Simulation summary

Within r2SCAN, L12 VPd3 is found to have an energy above hull of 0.0 meV/atom, a cohesive energy of 4.52 eV/atom, a states at Fermi level of 0.94 per eV per atom, an unenhanced Sommerfeld coefficient of 8.92 mJ/(mol K²) and a density of 10.53 g/cm³.
Within r2SCAN, Ca3Mg2Cu2As4 (P-3m1) is found to have an isochoric heat capacity (50 K) of 74 J/(mol K), an isochoric heat capacity (100 K) of 172 J/(mol K), an isochoric heat capacity (200 K) of 239 J/(mol K), an isochoric heat capacity (298 K) of 257 J/(mol K), an isochoric heat capacity (600 K) of 270 J/(mol K) and an isochoric heat capacity (1000 K) of 273 J/(mol K).